Simulation summary

1. ScZr3N4 (Pm-3m): r2SCAN, from the Fermi surface ⟨ħω_p⟩ 7.64 eV